Computed values

r2SCAN+DMFT at 600 K with no U on the anions and a fixed double counting, paramagnetic, from the conductivity under 0.5 eV gives Mn3Co3Sb4Te2 (P-3m1) (double counting: fixed, bands: r2scan, kelvin: 600, wavelength: 5000) a plasma energy ħω_p from σ1(ω) below 0.5 eV in dynamical mean-field theory of 3.55 eV.